Calculated properties

With r2SCAN + SOC, we obtain for hole transport in Ti₃Ni₄Bi₂Sb₂ [I4̄2m, no. 121] (remark: The undoped crystal's own electrons and holes change the coefficient by 10 μV/K or more up to 10¹⁹ per cm³ at 600 K and up to 10²⁰ at 900 K, and the second set's often at heavier doping and lower temperature too. Those values, of which some even have their sign reversed, hang on the gap, and on giving electrons and holes the same relaxation time. HSE06 gives these bands a gap of 0.63 eV) a Seebeck coefficient at 900 K and a carrier concentration of 1e+18 cm⁻³ of -21 uV/K, a Seebeck coefficient at 900 K and a carrier concentration of 1e+19 cm⁻³ of 116 uV/K, a Seebeck coefficient at 900 K and a carrier concentration of 1e+20 cm⁻³ of 305 uV/K and a Seebeck coefficient at 900 K and a carrier concentration of 1e+21 cm⁻³ of 156 uV/K.
Calculations on negative charge carriers (e⁻) in β-BaP₂O₆ with HSE06 + SOC yield a Seebeck coefficient at 900 K and a carrier concentration of 1e+18 cm⁻³ of -542 uV/K, a Seebeck coefficient at 900 K and a carrier concentration of 1e+19 cm⁻³ of -346 uV/K and a Seebeck coefficient at 900 K and a carrier concentration of 1e+20 cm⁻³ of -162 uV/K.
Calculations on holes in GaAlP2S8 [P222] with HSE06 + SOC yield a Seebeck coefficient at 900 K and a carrier concentration of 1e+18 cm⁻³ of 730 uV/K, a Seebeck coefficient at 900 K and a carrier concentration of 1e+19 cm⁻³ of 532 uV/K, a Seebeck coefficient at 900 K and a carrier concentration of 1e+20 cm⁻³ of 335 uV/K and a Seebeck coefficient at 900 K and a carrier concentration of 1e+21 cm⁻³ of 146 uV/K.
With HSE06 + SOC, we obtain for holes in KAuS [Cmcm] a Seebeck coefficient at 900 K and a carrier concentration of 1e+18 cm⁻³ of 750 uV/K, a Seebeck coefficient at 900 K and a carrier concentration of 1e+19 cm⁻³ of 552 uV/K, a Seebeck coefficient at 900 K and a carrier concentration of 1e+20 cm⁻³ of 357 uV/K and a Seebeck coefficient at 900 K and a carrier concentration of 1e+21 cm⁻³ of 177 uV/K.
Calculations on holes in Na2AgSb [Cmcm] with r2SCAN + SOC (remark: The undoped crystal's own electrons and holes change the coefficient by 10 μV/K or more up to 10¹⁸ per cm³ at 900 K, and the second set's often at heavier doping and lower temperature too. Those values hang on the gap, and on giving electrons and holes the same relaxation time. r2SCAN usually makes a gap too narrow. HSE06 gives these bands a gap of 0.99 eV) yield a Seebeck coefficient at 900 K and a carrier concentration of 1e+18 cm⁻³ of 285 uV/K, a Seebeck coefficient at 900 K and a carrier concentration of 1e+19 cm⁻³ of 500 uV/K, a Seebeck coefficient at 900 K and a carrier concentration of 1e+20 cm⁻³ of 319 uV/K and a Seebeck coefficient at 900 K and a carrier concentration of 1e+21 cm⁻³ of 165 uV/K.
Calculations on hole transport in CuGaSeS [Cc, no. 9] with HSE06 + SOC yield a Seebeck coefficient at 900 K and a carrier concentration of 1e+18 cm⁻³ of 704 uV/K, a Seebeck coefficient at 900 K and a carrier concentration of 1e+19 cm⁻³ of 507 uV/K, a Seebeck coefficient at 900 K and a carrier concentration of 1e+20 cm⁻³ of 317 uV/K and a Seebeck coefficient at 900 K and a carrier concentration of 1e+21 cm⁻³ of 156 uV/K.
Calculations on negative charge carriers (e⁻) in SrCaF₄ [R3̄m, no. 166] with r2SCAN + SOC yield a Seebeck coefficient at 900 K and a carrier concentration of 1e+18 cm⁻³ of -558 uV/K, a Seebeck coefficient at 900 K and a carrier concentration of 1e+19 cm⁻³ of -361 uV/K and a Seebeck coefficient at 900 K and a carrier concentration of 1e+20 cm⁻³ of -175 uV/K.
With HSE06 + SOC, we obtain for negative charge carriers (e⁻) in RbZn(HSeO₃)₂Cl [P2/c, no. 13] a Seebeck coefficient at 900 K and a carrier concentration of 1e+18 cm⁻³ of -675 uV/K, a Seebeck coefficient at 900 K and a carrier concentration of 1e+19 cm⁻³ of -477 uV/K, a Seebeck coefficient at 900 K and a carrier concentration of 1e+20 cm⁻³ of -284 uV/K and a Seebeck coefficient at 900 K and a carrier concentration of 1e+21 cm⁻³ of -126 uV/K.
Calculations on negative charge carriers (e⁻) in HgGa₄Sb₄Te [R3m, no. 160] with r2SCAN + SOC (remark: The undoped crystal's own electrons and holes change the coefficient by 10 μV/K or more up to 10¹⁸ per cm³ at 600 K and up to 10¹⁹ at 900 K, and the second set's often at heavier doping and lower temperature too. Those values hang on the gap, and on giving electrons and holes the same relaxation time. r2SCAN can close a real gap. HSE06 gives these bands a gap of 0.34 eV) yield a Seebeck coefficient at 900 K and a carrier concentration of 1e+18 cm⁻³ of -175 uV/K, a Seebeck coefficient at 900 K and a carrier concentration of 1e+19 cm⁻³ of -229 uV/K and a Seebeck coefficient at 900 K and a carrier concentration of 1e+20 cm⁻³ of -172 uV/K.
Calculations on negative charge carriers (e⁻) in CuAu-ordered CuInTe₂ [P4̄m2, no. 115] with r2SCAN + SOC (remark: The undoped crystal's own electrons and holes change the coefficient by 10 μV/K or more up to 10¹⁹ per cm³ at 600 K and up to 10¹⁹ at 900 K, and the second set's often at heavier doping and lower temperature too. Those values hang on the gap, and on giving electrons and holes the same relaxation time. r2SCAN usually makes a gap too narrow. HSE06 gives these bands a gap of 0.63 eV) yield a Seebeck coefficient at 900 K and a carrier concentration of 1e+18 cm⁻³ of -125 uV/K, a Seebeck coefficient at 900 K and a carrier concentration of 1e+19 cm⁻³ of -179 uV/K and a Seebeck coefficient at 900 K and a carrier concentration of 1e+20 cm⁻³ of -136 uV/K.
With r2SCAN + SOC, we obtain for negative charge carriers (e⁻) in Bi₇Ta₃O₁₈ [C2/m, no. 12] a Seebeck coefficient at 900 K and a carrier concentration of 1e+18 cm⁻³ of -712 uV/K, a Seebeck coefficient at 900 K and a carrier concentration of 1e+19 cm⁻³ of -513 uV/K, a Seebeck coefficient at 900 K and a carrier concentration of 1e+20 cm⁻³ of -315 uV/K and a Seebeck coefficient at 900 K and a carrier concentration of 1e+21 cm⁻³ of -119 uV/K.
With HSE06 + SOC, we obtain for hole transport in Ta₂Mo₂O₁₁ [R3̄m, no. 166] a Seebeck coefficient at 900 K and a carrier concentration of 1e+18 cm⁻³ of 850 uV/K, a Seebeck coefficient at 900 K and a carrier concentration of 1e+19 cm⁻³ of 651 uV/K, a Seebeck coefficient at 900 K and a carrier concentration of 1e+20 cm⁻³ of 453 uV/K and a Seebeck coefficient at 900 K and a carrier concentration of 1e+21 cm⁻³ of 253 uV/K.
With r2SCAN + SOC, we obtain for negative charge carriers (e⁻) in AuSn₂As₃ [Cc, no. 9] (remark: The undoped crystal's own electrons and holes change the coefficient by 10 μV/K or more up to 10²⁰ per cm³ at 300 K, up to 10²⁰ at 600 K and up to 10²⁰ at 900 K, and the second set's often at heavier doping and lower temperature too. Those values hang on the overlap, and on giving electrons and holes the same relaxation time. r2SCAN can close a real gap. HSE06 gives these bands no gap) a Seebeck coefficient at 900 K and a carrier concentration of 1e+18 cm⁻³ of -36 uV/K, a Seebeck coefficient at 900 K and a carrier concentration of 1e+19 cm⁻³ of -38 uV/K, a Seebeck coefficient at 900 K and a carrier concentration of 1e+20 cm⁻³ of -51 uV/K and a Seebeck coefficient at 900 K and a carrier concentration of 1e+21 cm⁻³ of -68 uV/K.
Calculations on negative charge carriers (e⁻) in CdIn₄Sb₄Se [R3m, no. 160] with r2SCAN + SOC (remark: The undoped crystal's own electrons and holes change the coefficient by 10 μV/K or more up to 10¹⁸ per cm³ at 300 K, up to 10¹⁸ at 600 K and up to 10¹⁹ at 900 K, and the second set's often at heavier doping and lower temperature too. Those values hang on the gap, and on giving electrons and holes the same relaxation time. r2SCAN can close a real gap. HSE06 gives these bands a gap of 0.09 eV) yield a Seebeck coefficient at 900 K and a carrier concentration of 1e+18 cm⁻³ of -68 uV/K and a Seebeck coefficient at 900 K and a carrier concentration of 1e+19 cm⁻³ of -104 uV/K.
Calculations on holes in Ba2TiSe2S2 [I4/mmm] with r2SCAN + SOC (remark: The undoped crystal's own electrons and holes change the coefficient by 10 μV/K or more up to 10²⁰ per cm³ at 300 K, up to 10²⁰ at 600 K and up to 10²¹ at 900 K, and the second set's often at heavier doping and lower temperature too. Those values, of which some even have their sign reversed, hang on the overlap, and on giving electrons and holes the same relaxation time. r2SCAN can close a real gap. HSE06 gives these bands a gap of 0.36 eV) yield a Seebeck coefficient at 900 K and a carrier concentration of 1e+18 cm⁻³ of -37 uV/K, a Seebeck coefficient at 900 K and a carrier concentration of 1e+19 cm⁻³ of -32 uV/K, a Seebeck coefficient at 900 K and a carrier concentration of 1e+20 cm⁻³ of 19 uV/K and a Seebeck coefficient at 900 K and a carrier concentration of 1e+21 cm⁻³ of 146 uV/K.
Calculations on hole transport in La₂PtO₄ [Cmce, no. 64] with r2SCAN + SOC (remark: The undoped crystal's own electrons and holes change the coefficient by 10 μV/K or more up to 10¹⁸ per cm³ at 600 K and up to 10²⁰ at 900 K, and the second set's often at heavier doping and lower temperature too. Those values, of which some even have their sign reversed, hang on the gap, and on giving electrons and holes the same relaxation time. r2SCAN usually makes a gap too narrow. HSE06 gives these bands a gap of 1.76 eV) yield a Seebeck coefficient at 900 K and a carrier concentration of 1e+18 cm⁻³ of -106 uV/K, a Seebeck coefficient at 900 K and a carrier concentration of 1e+19 cm⁻³ of 122 uV/K, a Seebeck coefficient at 900 K and a carrier concentration of 1e+20 cm⁻³ of 431 uV/K and a Seebeck coefficient at 900 K and a carrier concentration of 1e+21 cm⁻³ of 250 uV/K.
With r2SCAN + SOC, we obtain for negative charge carriers (e⁻) in LaAl₃(BO₃)₄ [R32, no. 155] (remark: The electrons are so heavy that they may hop rather than move in bands, which the calculation assumes) a Seebeck coefficient at 900 K and a carrier concentration of 1e+18 cm⁻³ of -823 uV/K, a Seebeck coefficient at 900 K and a carrier concentration of 1e+19 cm⁻³ of -625 uV/K, a Seebeck coefficient at 900 K and a carrier concentration of 1e+20 cm⁻³ of -426 uV/K and a Seebeck coefficient at 900 K and a carrier concentration of 1e+21 cm⁻³ of -227 uV/K.
Calculations on hole transport in CuC₃N₃H₄Br [P1̄, no. 2] with r2SCAN + SOC (remark: The holes are so heavy that they may hop rather than move in bands, which the calculation assumes) yield a Seebeck coefficient at 900 K and a carrier concentration of 1e+18 cm⁻³ of 851 uV/K, a Seebeck coefficient at 900 K and a carrier concentration of 1e+19 cm⁻³ of 652 uV/K, a Seebeck coefficient at 900 K and a carrier concentration of 1e+20 cm⁻³ of 454 uV/K and a Seebeck coefficient at 900 K and a carrier concentration of 1e+21 cm⁻³ of 255 uV/K.
With r2SCAN + SOC, we obtain for negative charge carriers (e⁻) in Sn₂Se₃S [P1̄, no. 2] (remark: The undoped crystal's own electrons and holes change the coefficient by 10 μV/K or more up to 10¹⁸ per cm³ at 600 K and up to 10¹⁹ at 900 K, and the second set's often at heavier doping and lower temperature too. Those values hang on the gap, and on giving electrons and holes the same relaxation time. r2SCAN usually makes a gap too narrow. HSE06 gives these bands a gap of 1.06 eV) a Seebeck coefficient at 900 K and a carrier concentration of 1e+18 cm⁻³ of -323 uV/K, a Seebeck coefficient at 900 K and a carrier concentration of 1e+19 cm⁻³ of -378 uV/K, a Seebeck coefficient at 900 K and a carrier concentration of 1e+20 cm⁻³ of -221 uV/K and a Seebeck coefficient at 900 K and a carrier concentration of 1e+21 cm⁻³ of -72 uV/K.
With r2SCAN + SOC, we obtain for negative charge carriers (e⁻) in C₁₂H₁₄O₁₆Zn₃ [P1̄, no. 2] (remark: The electrons are so heavy that they may hop rather than move in bands, which the calculation assumes) a Seebeck coefficient at 900 K and a carrier concentration of 1e+18 cm⁻³ of -801 uV/K, a Seebeck coefficient at 900 K and a carrier concentration of 1e+19 cm⁻³ of -603 uV/K, a Seebeck coefficient at 900 K and a carrier concentration of 1e+20 cm⁻³ of -404 uV/K and a Seebeck coefficient at 900 K and a carrier concentration of 1e+21 cm⁻³ of -204 uV/K.
With r2SCAN + SOC, we obtain for negative charge carriers (e⁻) in K₂UGeO₆ [P4₂/m, no. 84] (remark: The electrons are so heavy that they may hop rather than move in bands, which the calculation assumes) a Seebeck coefficient at 900 K and a carrier concentration of 1e+18 cm⁻³ of -843 uV/K, a Seebeck coefficient at 900 K and a carrier concentration of 1e+19 cm⁻³ of -644 uV/K, a Seebeck coefficient at 900 K and a carrier concentration of 1e+20 cm⁻³ of -446 uV/K and a Seebeck coefficient at 900 K and a carrier concentration of 1e+21 cm⁻³ of -247 uV/K.
With HSE06 + SOC, we obtain for hole transport in CaMgTe₂ [R3̄m, no. 166] a Seebeck coefficient at 900 K and a carrier concentration of 1e+18 cm⁻³ of 625 uV/K, a Seebeck coefficient at 900 K and a carrier concentration of 1e+19 cm⁻³ of 427 uV/K, a Seebeck coefficient at 900 K and a carrier concentration of 1e+20 cm⁻³ of 237 uV/K and a Seebeck coefficient at 900 K and a carrier concentration of 1e+21 cm⁻³ of 84 uV/K.
With HSE06 + SOC, we obtain for negative charge carriers (e⁻) in Ti₂GeO₆ [Ibam, no. 72] a Seebeck coefficient at 900 K and a carrier concentration of 1e+18 cm⁻³ of -809 uV/K, a Seebeck coefficient at 900 K and a carrier concentration of 1e+19 cm⁻³ of -611 uV/K, a Seebeck coefficient at 900 K and a carrier concentration of 1e+20 cm⁻³ of -414 uV/K and a Seebeck coefficient at 900 K and a carrier concentration of 1e+21 cm⁻³ of -225 uV/K.
Calculations on electrons in Ag3BiS3 [R3c] with HSE06 + SOC yield a Seebeck coefficient at 900 K and a carrier concentration of 1e+18 cm⁻³ of -666 uV/K, a Seebeck coefficient at 900 K and a carrier concentration of 1e+19 cm⁻³ of -471 uV/K, a Seebeck coefficient at 900 K and a carrier concentration of 1e+20 cm⁻³ of -276 uV/K and a Seebeck coefficient at 900 K and a carrier concentration of 1e+21 cm⁻³ of -102 uV/K.
With r2SCAN + SOC, we obtain for negative charge carriers (e⁻) in HfS₃ [Cmcm, no. 63] a Seebeck coefficient at 900 K and a carrier concentration of 1e+18 cm⁻³ of -659 uV/K, a Seebeck coefficient at 900 K and a carrier concentration of 1e+19 cm⁻³ of -465 uV/K, a Seebeck coefficient at 900 K and a carrier concentration of 1e+20 cm⁻³ of -274 uV/K and a Seebeck coefficient at 900 K and a carrier concentration of 1e+21 cm⁻³ of -126 uV/K.
With HSE06 + SOC, we obtain for hole transport in CaAgP [P6̄2m, no. 189] a Seebeck coefficient at 900 K and a carrier concentration of 1e+18 cm⁻³ of 34 uV/K, a Seebeck coefficient at 900 K and a carrier concentration of 1e+19 cm⁻³ of 200 uV/K and a Seebeck coefficient at 900 K and a carrier concentration of 1e+20 cm⁻³ of 101 uV/K.
Calculations on hole transport in NASICON-type AgSn₂(PO₄)₃ with r2SCAN + SOC (remark: The holes are so heavy that they may hop rather than move in bands, which the calculation assumes) yield a Seebeck coefficient at 900 K and a carrier concentration of 1e+18 cm⁻³ of 796 uV/K, a Seebeck coefficient at 900 K and a carrier concentration of 1e+19 cm⁻³ of 597 uV/K, a Seebeck coefficient at 900 K and a carrier concentration of 1e+20 cm⁻³ of 398 uV/K and a Seebeck coefficient at 900 K and a carrier concentration of 1e+21 cm⁻³ of 198 uV/K.
With HSE06 + SOC, we obtain for negative charge carriers (e⁻) in LuVO₄ [Cmcm, no. 63] a Seebeck coefficient at 900 K and a carrier concentration of 1e+18 cm⁻³ of -692 uV/K, a Seebeck coefficient at 900 K and a carrier concentration of 1e+19 cm⁻³ of -494 uV/K, a Seebeck coefficient at 900 K and a carrier concentration of 1e+20 cm⁻³ of -300 uV/K and a Seebeck coefficient at 900 K and a carrier concentration of 1e+21 cm⁻³ of -134 uV/K.
With r2SCAN + SOC, we obtain for hole transport in Ga₇BN₈ [Cm, no. 8] a Seebeck coefficient at 900 K and a carrier concentration of 1e+18 cm⁻³ of 778 uV/K, a Seebeck coefficient at 900 K and a carrier concentration of 1e+19 cm⁻³ of 580 uV/K, a Seebeck coefficient at 900 K and a carrier concentration of 1e+20 cm⁻³ of 383 uV/K and a Seebeck coefficient at 900 K and a carrier concentration of 1e+21 cm⁻³ of 194 uV/K.
Calculations on negative charge carriers (e⁻) in MgZn₂O₃ [Immm, no. 71] with HSE06 + SOC yield a Seebeck coefficient at 900 K and a carrier concentration of 1e+18 cm⁻³ of -469 uV/K, a Seebeck coefficient at 900 K and a carrier concentration of 1e+19 cm⁻³ of -275 uV/K and a Seebeck coefficient at 900 K and a carrier concentration of 1e+20 cm⁻³ of -108 uV/K.
Calculations on electrons in AgZn2InTe4 [I-42m] with HSE06 + SOC yield a Seebeck coefficient at 900 K and a carrier concentration of 1e+18 cm⁻³ of -366 uV/K, a Seebeck coefficient at 900 K and a carrier concentration of 1e+19 cm⁻³ of -186 uV/K and a Seebeck coefficient at 900 K and a carrier concentration of 1e+20 cm⁻³ of -98 uV/K.
With HSE06 + SOC, we obtain for electrons in Cu2MgSiS4 [Pmn21] a Seebeck coefficient at 900 K and a carrier concentration of 1e+18 cm⁻³ of -600 uV/K, a Seebeck coefficient at 900 K and a carrier concentration of 1e+19 cm⁻³ of -407 uV/K, a Seebeck coefficient at 900 K and a carrier concentration of 1e+20 cm⁻³ of -245 uV/K and a Seebeck coefficient at 900 K and a carrier concentration of 1e+21 cm⁻³ of -122 uV/K.